Computed values

We ran r2SCAN on CoRh2Ga4 (R-3m) and found that its log moment slope with log volume is 2.92 and its hydrostatic bulk modulus is 156 GPa.
When intermetallic WMn₄Al (No. 216) is calculated with r2SCAN, the log moment slope with log volume is 2.65 and the hydrostatic bulk modulus is 163 GPa.